DFT results

At the WC level, Fe$_2$CoCu (Pmmm) (remark: another spin order may be lower) shows a net moment of 6.15 μB/formula unit. At the r²SCAN+U+rVV10 level, Cd3MnBr8 (R-3m) shows a magnetic moment of 0.00 μB/formula unit. According to r²SCAN+rVV10, BiCuS2 (Pnma) has a magnetic moment of 0.00 μB per formula unit. At the DFT-HSE06 level, Pb$_{15}$ZnS$_{32}$ (C2) shows a total spin moment per formula unit of 0.00 μB. According to DFT-PBEsol, As$_3$Fe$_2$AlO$_9$ (Cmmm) (remark: another spin order may be lower) has a total magnetic moment per formula unit of 5.01 μB. According to r²SCAN+U, CoVO$_4$ (Imma) has a total spin moment per formula unit of 0.00 μB. At the DFT-HSE06 level, AgFeI$_4$ (C2) shows a total magnetic moment per formula unit of 0.00 μB. According to DFT-HSE06, In4GeS4 (Pa-3) has a magnetic moment of 0.00 μB per formula unit. According to DFT-HSE06, Na16PtSn4Te12 (I23) has a magnetic moment of 0.00 μB per formula unit. According to r²SCAN+rVV10, polonium monosulfide (PoS) (Cccm) has a net moment of 0.00 μB/formula unit. At the vdW-DF-cx level, Sr2ZrN2 (P-3m1) shows a net moment of 0.00 μB/formula unit. According to DFT-r2SCAN, SrLa2Al3O9 (P-3m1) (remark: the magnetic order is undecided) has a total magnetic moment of 0.93 μB/formula unit.